Computed values

Mn$_{2}$Ni$_{5}$Cu in I4/mmm, tetragonal was studied in r²SCAN, where its unit-cell volume equals 181.0 Å³ and its number of formula units Z equals 2.
Lu3C2 in P-3m1 was studied in HSEsol+SOC, where its unit-cell volume (Z = 1) equals 95.02 Å³.